{"compound": "BaO2 (001) on GeSe (001)", "method": "r2SCAN+rVV10", "work of interfacial separation [J/m²]": 0.44, "smallest cross-interface atomic separation [Å]": 1.68, "potential step due to the interface dipole [eV]": 1.21}
{"compound": "Tl2BaPaSe4", "space_group": "No. 10", "method": "r2SCAN+rVV10", "nearest-neighbour Pa–Se distance [Å]": 2.81, "nearest-neighbour Ba–Se distance [Å]": 3.19, "nearest-neighbour Tl–Se distance [Å]": 3.22}
{"compound": "KPb2SbCl8", "space_group": "P2/m", "method": "r2SCAN+SOC", "valence-band spin splitting Δ_v [meV]": 0.00, "spin-splitting parameter α of the valence band [eV Å]": 0.00, "spin-splitting energy ΔE (CB) [meV]": 0.00, "spin-splitting parameter α of the conduction band [eV Å]": 0.00}
{"compound": "TlInBr3", "space_group": "No. 14", "method": "r2SCAN+rVV10", "nearest-neighbour In–Br distance [Å]": 2.56, "nearest-neighbour Tl–Br distance [Å]": 3.23}
{"compound": "Ga6AsP3Sb2", "space_group": "No. 1", "method": "r²SCAN", "lowest zone-center optical phonon frequency (negative if imaginary) [cm⁻¹]": 62.58}
{"compound": "Bi3NbO7", "space_group": "P-1", "method": "r2SCAN shifted to the HSE06 gap", "energy at which direct absorption first reaches 1 per micrometre [eV]": 3.81, "calculated optical absorption onset relative to E_g [eV]": 0.30, "energy at which direct absorption first reaches 10 per micrometre [eV]": 4.07, "α at 589 nm (direct transitions only) [per μm]": 0.00, "η_max of an ideal 0.5 μm thick solar cell (direct transitions only) [%]": 0.2}
{"compound": "BaFeRhAs2", "space_group": "No. 119", "system": "(1 0 0) facet, 7.9 Å thick", "method": "HSE", "vacuum work function [eV]": 3.64}
{"compound": "BaSrSi", "space_group": "No. 216", "method": "GGA-PBEsol", "remark": "without LO-TO splitting", "highest Γ-point phonon frequency [cm⁻¹]": 173}
{"compound": "Mo2GaC", "space_group": "No. 187", "method": "r²SCAN", "V/N [Å^3/atom]": 13.0}
{"compound": "Ba(IO3)2·H2O", "space_group": "No. 2", "method": "r2SCAN+rVV10", "net magnetization [μ_B/atom]": 0.00}
{"compound": "inverse spinel nickel gallate", "space_group": "No. 74", "system": "(1 2 1) facet", "method": "r2SCAN+U", "γ_surf [J/m²]": 1.68}
{"compound": "SrAg2SiS4", "space_group": "I222", "method": "r²SCAN", "elastic stiffness C44 [GPa]": 21.8, "elastic stiffness C55 [GPa]": 21.5, "elastic stiffness C66 [GPa]": 21.0}
{"compound": "Ag3CrF7", "space_group": "No. 8", "method": "r2SCAN+U", "net magnetization [μ_B/atom]": 0.18}
{"compound": "tungsten mononitride (WN)", "space_group": "No. 186", "system": "+0.8% (0001) biaxial strain", "method": "GGA-PBEsol", "remark": "doubtful", "E(ε) − E(0) [meV atom⁻¹]": 1.937}
{"compound": "SrRh5P2", "space_group": "Immm", "method": "r²SCAN", "elastic stiffness C44 [GPa]": 26.9, "elastic stiffness C55 [GPa]": 123, "elastic stiffness C66 [GPa]": 77.9}
{"compound": "NbCoNiAl", "space_group": "No. 129", "method": "PBEsol+DMFT", "largest persistent d-electron local moment in the paramagnet [μ_B]": 0.587, "max. d-shell μ_inst [μ_B]": 1.717, "quasi-particle mass in units of the bare band mass": 1.832}
{"compound": "Cu2Au2Sn", "space_group": "No. 156", "method": "r²SCAN", "ΔE_f [eV/atom]": -0.04}
{"compound": "Cs3Rh2H9", "space_group": "No. 194", "method": "r2SCAN shifted to the HSE06 gap", "n_⊥c (λ = 589 nm)": 1.78, "RI at 589 nm (along c)": 1.97}
{"compound": "ordered Cd0.2Zn0.8Te", "space_group": "No. 156", "system": "holes in the valence band", "method": "r2SCAN+SOC", "Seebeck coefficient S at T = 300 K and doping concentration 1e+18 cm⁻³ [μV/K]": 340, "Seebeck coefficient S at T = 300 K and doping concentration 1e+19 cm⁻³ [μV/K]": 148, "Seebeck coefficient S at T = 300 K and doping concentration 1e+20 cm⁻³ [μV/K]": 53}
{"compound": "BaTmFe4O7", "space_group": "P21", "method": "r2SCAN+U", "mean net atomic charge of Ba from Bader analysis [e]": 1.58, "mean net atomic charge of Tm from Bader analysis [e]": 2.22, "mean net atomic charge of Fe from Bader analysis [e]": 1.45, "mean net atomic charge of O from Bader analysis [e]": -1.37}
{"compound": "CdSnSCl2", "space_group": "No. 63", "method": "r2SCAN+rVV10", "G [GPa]": 15.9, "tensile modulus [GPa]": 40.6, "Poisson's ratio": 0.28, "crystallographic density D_x [g/cm3]": 4.50, "K [GPa]": 27.9, "universal anisotropy index A^U": 0.94, "observed": "CdSnSCl2 (orthorhombic): density 4.491 g/cm³ (calculated from X-ray cell)"}
{"compound": "La6IrSn2", "space_group": "No. 189", "method": "r²SCAN", "calculated VBM–CBM gap [eV]": 0.00}
{"compound": "AgZnF3", "space_group": "No. 63", "method": "r²SCAN", "electron density-of-states effective mass [m₀]": 0.48, "effective density of states in the conduction band at 300 K [cm⁻³]": 8.4e+18, "energy distance from the lowest conduction band to the next [eV]": 2.51, "hole effective mass m_h* [m₀]": 9.7, "DOS effective mass m*_DOS (holes) [m₀]": 13, "effective density of states in the valence band at 300 K [cm⁻³]": 1.2e+21}
{"compound": "interface between W3Zr and amorphous HfO2", "method": "r2SCAN with HSE06 band edges", "remark": "a learned potential made the glass; doubtful", "E_F − E_v at the interface [eV]": 4.17}
{"compound": "Ba3In2O4S2", "space_group": "I4/mmm", "method": "r²SCAN", "electron density-of-states effective mass [m₀]": 0.25, "effective density of states in the conduction band at 300 K [cm⁻³]": 3.1e+18, "energy distance from the lowest conduction band to the next [eV]": 1.48, "hole effective mass m_h* [m₀]": 0.98, "DOS effective mass m*_DOS (holes) [m₀]": 3.9, "effective density of states in the valence band at 300 K [cm⁻³]": 2e+20}
{"compound": "CS14", "space_group": "No. 166", "system": "P = 0.5 GPa", "method": "optB88-vdW", "effective mass of electrons [m₀]": 0.50}
{"compound": "Ba3In2P4", "space_group": "No. 15", "system": "indium self-interstitial, under the most favorable growth conditions for the defect", "method": "r2SCAN+rVV10 with HSE06 band edges", "remark": "further charges may be stable", "defect formation energy E^f for a mid-gap Fermi level [eV]": 1.95}
{"compound": "SrErIO6", "space_group": "No. 163", "method": "r²SCAN", "electron density-of-states effective mass [m₀]": 0.68, "effective density of states in the conduction band at 300 K [cm⁻³]": 1.4e+19, "energy distance from the lowest conduction band to the next [eV]": 0.36, "hole effective mass m_h* [m₀]": 5.6, "DOS effective mass m*_DOS (holes) [m₀]": 8.5, "effective density of states in the valence band at 300 K [cm⁻³]": 6.2e+20}
{"compound": "CaAg2SiTe4", "space_group": "I-42m", "system": "electrons", "method": "HSE06+SOC", "maximum S²σ/τ at 300 K [×10¹⁰ W/(m K² s)]": 7.2, "maximum S²σ/τ at 600 K [×10¹⁰ W/(m K² s)]": 16, "maximum S²σ/τ at 900 K [×10¹⁰ W/(m K² s)]": 23}
{"compound": "film of Zn3P2 (101) on AlGaN2 (010) [wurtzite (10-10)]", "method": "r2SCAN+rVV10 with HSE06 band edges", "VBM of Zn3P2 relative to AlGaN2 [eV]": 2.41, "CBM of Zn3P2 relative to AlGaN2 [eV]": -0.80}
{"compound": "Cu3NbO4", "space_group": "No. 62", "system": "(0 1 0) facet", "method": "r²SCAN", "surface IP [eV]": 5.20}
{"compound": "BaRhAs", "space_group": "P213", "method": "r2SCAN+rVV10", "unscreened plasma energy of the conduction electrons [eV]": 2.23, "lowest plasmon excitation energy [eV]": 10.95, "solar absorptivity of the opaque material [%]": 52, "daylight transmittance of a 10 nm film [%]": 28, "mean imaginary dielectric constant ε₂ due to interband transitions at wavelengths of 800 to 2500 nm": 23}